Computed values

Crystal	Space group	Method	Unit cell volume [Å³]	Number of atoms in the cell
Au₂Ga₂Se₃Te	C2	PBEsol	401.3	16